| Compound | Space group | Method | Remark | Result |
|---|---|---|---|---|
| As9H6Ir9N2S9 | P2_1 | rev-vdW-DF2 | - | density 8.97 g cm⁻³; decomposition energy ΔEd (compound minus competing phases) 32 meV/atom |
| amorphous Ge-Se-Te (40 at.% Se and 11 at.% Te, balance Ge) | - | r2SCAN+rVV10 | a learned potential made the glass | density 4.95 g cm⁻³ |
| amorphous As-Se (49 at.% Se, balance As) | - | a learned potential | - | density 4.287 g cm⁻³; atomic number density 33.569 atoms/nm³; mean coordination number (MCN) 2.518 |
| La3MoAs5 (lanthanum molybdenum arsenide) | P6_3/mcm | r2SCAN+rVV10 | - | density 7.14 g cm⁻³; decomposition energy ΔEd (compound minus competing phases) 95 meV/atom; energy of cohesion 5.00 eV per atom; DOS(EF) 0.61 per eV per atom |
| hexagonal FeInO3 | - | r2SCAN+U+rVV10 | - | density 6.19 g cm⁻³; decomposition energy ΔEd (compound minus competing phases) 14 meV/atom |
| Mg8O32S7W | Cm | r2SCAN0 | - | density 3.46 g cm⁻³; decomposition energy ΔEd (compound minus competing phases) 17 meV/atom |
| Sr3PdSn3Bi2 | P-62m | r2SCAN+rVV10 | elastically unstable | density 7.10 g cm⁻³ |
| U-Ta compound UTa3 | Fm-3m | r2SCAN+rVV10 | - | density 17.33 g cm⁻³; decomposition energy ΔEd (compound minus competing phases) 196 meV/atom; energy of cohesion 7.57 eV per atom; DOS(EF) 0.88 per eV per atom |